DFT results

When a cubic TiN(100)/cubic PbTiO3(100) junction is calculated with r²SCAN+rVV10 (remark: this method failed a lab check: work of separation), the work of separation per unit area is 1.63 J m-2.